Simulation summary

| Formula | Symmetry | Method | Result |
|---|---|---|---|
| In2GaTe2Se | P-3m1 | optPBE-vdW | unit-cell volume (6 atoms) 170.0 Å³ |
| Hf2ZrTi2N5 | C2/m | r2SCAN meta-GGA | unit-cell volume 219.1 Å³; number of atoms in the cell 20; volume per atom 10.95 Å³ |